DFT results

## CuZn2AlTe4 (copper zinc aluminum telluride) (I-42m)
r2SCAN and r2SCAN+rVV10 results
largest Pockels coefficient: 3.44 pm/V
largest n3r: 81.1 pm/V
largest n3r over the permittivity along the field: 7.90 pm/V

## Sr4Sn4O11 (strontium tin oxide) (P1)
r2SCAN results
largest Pockels coefficient: 71.1 pm/V
largest n3r: 878 pm/V
largest n3r over the permittivity along the field: 31.6 pm/V